With r²SCAN with spin–orbit coupling, we obtain for AgCdF6 (space group P-1) a m_L(Ag) with the spin axis along [−0.64 1 −0.63] of 0.005 μ_B and a m_L(Ag) with the spin axis along [1 −0.14 −0.83] of 0.071 μ_B.

Calculations on GeNa2O4Zn (space group Pc) (at 300 K) with DFT (r2SCAN) yield an intragranular κ_lat along the a axis (grain size 100 nm) of 4.4 W/m-K, a lattice thermal conductivity along the b axis within a single 100 nm grain of 3.2 W/m-K and a lattice thermal conductivity κ_L of an individual 100 nm crystallite along the c axis of 4.7 W/m-K.

With hybrid DFT (HSE06), we obtain for Va_Se in cristobalite-like GeSe2 (space group I-42d) a no-phonon line energy for hole trapping by the defect in charge state -1 of 1.58 eV, a reorganisation energy λ for hole capture by a centre of charge -1 of 0.50 eV, an average phonon energy ⟨ħω⟩ for hole trapping at a defect of charge -1 of 17 meV, a lower bound on the HR factor for hole capture at charge -1 of 29.4, a ΔE_b (classical, nonradiative hole capture, q = -1) of 0.58 eV and an emission maximum assuming radiative hole capture by a center of charge -1 of 1.08 eV.

Calculations on C16H16Ag2F6N2O6S4 (space group P-1) with r²SCAN+rVV10 yield a m*_DOS,h of 6.2 m_e, a valence band effective density of states N_v at 300 K of 3.9e+20 cm⁻³ and a splitting of the top two valence bands of 0.57 eV.

With r²SCAN+rVV10, we obtain for FS2SbSr (space group P-1) a shear modulus of 18.3 GPa, a Young's modulus of 46.2 GPa, a Poisson's ratio of 0.26, a density of 4.32 g/cc, a bulk modulus of elasticity of 30.1 GPa and an A^U of 1.4.

With DFT (r2SCAN), we obtain for AgCuSc (space group P4/nmm) a minimum Sc–Cu interatomic distance of 2.65 angstrom and a minimum Ag–Ag interatomic distance of 2.86 angstrom.

Calculations on Ag3As12Ge3KSi3Sn4 (space group C2) with hybrid DFT (HSE06) yield a calculated E_g of 0.82 eV.

With DFT (r2SCAN), we obtain for FeMnTaTi (space group P4mm) a formation energy per atom of -0.14 eV/atom.

Calculations on Al2Ba3O8U (space group P-3m1) with r²SCAN+U yield a formation energy relative to the convex hull of 52 meV per atom and a density of 6.08 g/cc.

Calculations on YRuSn (space group P-62m) with DFT (r2SCAN) yield a minimum Ru–Sn interatomic distance of 2.75 angstrom and a minimum Y–Ru interatomic distance of 2.99 angstrom.

With r²SCAN+U, we obtain for CoGeO4Zn (space group Cmcm) a formation energy relative to the convex hull of 66 meV per atom and a density of 5.61 g/cc.

Calculations on hole carriers in BaF7Ta (space group P21/m) with HSE06 with spin–orbit coupling (remark: The holes are so heavy that they may hop rather than move in bands, which the calculation assumes) yield a S at carrier concentration 1e+18 cm⁻³ and T = 600 K of 848 μV K⁻¹, a S at carrier concentration 1e+19 cm⁻³ and T = 600 K of 649 μV K⁻¹, a S at carrier concentration 1e+20 cm⁻³ and T = 600 K of 451 μV K⁻¹ and a S at carrier concentration 1e+21 cm⁻³ and T = 600 K of 254 μV K⁻¹.

With HLE16, we obtain for Pt3Si3Ti2Zr (space group P3m1) (+1% biaxial strain in the (0001) plane) a hole effective mass (harmonic mean over directions) of 0.738 m_e.

With MACE-MPA-0+D3(BJ) (machine-learned potential), we obtain for Be2SeTe (space group I-42d) a formation energy per atom of -0.51 eV/atom.

With Boltzmann equation in PET-MAD, on a structure that the potential relaxed and DFT didn't, we obtain for CuInSe4Sn (space group I-4) (temperature: 300) a MLIP-BTE ⟨κ_lat⟩ at 300 K of 4.50 W/m-K, a highest principal lattice thermal conductivity at 300 K from the Peierls–Boltzmann equation with a machine-learned force field of 5.75 W/m-K, a smallest principal value of the MLIP-based BTE lattice thermal conductivity tensor at 300 K of 3.87 W/m-K, a max-to-min anisotropy ratio of the phonon thermal conductivity at 300 K from BTE calculations with a machine-learned force field of 1.49, an isotopically pure mean κ_L at 300 K (MLIP, BTE) of 4.58 W/m-K and an average phonon linewidth as a percentage of frequency at 300 K from a BTE calculation with a machine learning potential (MLP) of 1.40 %.

With DFT (r2SCAN), we obtain for Br_i diffusion in CdTe (zinc-blende, singly positive) (remark: this method missed its lab check) an energy barrier for migration in three dimensions of 0.56 eV.